First-principles data

When VGe2 in Fddd is calculated with r2SCAN+SOC, the vanadium orbital moment m_orb for S ∥ c is -0.009 μ_B.

When TiAu₂ in I4/mmm is calculated with r2SCAN+SOC, the orbital moment of Au for a-axis magnetisation is 0.005 μ_B.

When FeNi₂Ir in I4̄m2 is calculated with r2SCAN+SOC, the iron orbital moment m_orb for S ∥ c is 0.076 μ_B and the orbital moment of Fe for a-axis magnetisation is 0.087 μ_B.

When Fe₂CoB₂ in Immm is calculated with r2SCAN+SOC, the m_orb(Co) for M ∥ b is 0.047 μ_B and the orbital moment of Co for a-axis magnetisation is 0.051 μ_B.

When VMnFeIr in F4̄3m is calculated with r2SCAN+SOC, the orbital moment of V for a-axis magnetisation is -0.027 μ_B, the orbital moment of Mn for a-axis magnetisation is 0.034 μ_B, the orbital moment of Fe for a-axis magnetisation is 0.034 μ_B and the orbital moment of Ir for a-axis magnetisation is 0.032 μ_B.

We ran r2SCAN+SOC on Rb₂VCl₆ in Immm and found that its orbital moment of V for a-axis magnetisation is -0.006 μ_B and its vanadium orbital moment m_orb for S ∥ c is -0.030 μ_B.

We ran r2SCAN+SOC on Tl₂MnCrS₄ in Fddd and found that its chromium orbital moment m_orb for S ∥ c is -0.016 μ_B.

We ran r2SCAN+SOC on Co₃Ni₂Rh₂ in C2/m and found that its m_orb(Ni) for M ∥ b is 0.051 μ_B.

When K₂LiVBr₆ in C2/m is calculated with r2SCAN+SOC, the m_orb(V) for M ∥ b is -0.027 μ_B and the orbital contribution to the V magnetic moment with spins oriented along [0.05 0 1] is -0.036 μ_B.

We ran r2SCAN+SOC on Mn₄Co₃Pt in Pmmm and found that its m_orb(Pt) for M ∥ b is 0.030 μ_B.

We ran r2SCAN+SOC on SrCrF4 in I4/mcm and found that its orbital moment of Cr for a-axis magnetisation is -0.022 μ_B.

When Mn₂Ni₃As in R3̄m is calculated with r2SCAN+SOC, the arsenic orbital moment m_orb for S ∥ c is 0.002 μ_B, the orbital moment of Ni for a-axis magnetisation is 0.022 μ_B and the orbital moment of As for a-axis magnetisation is 0.000 μ_B.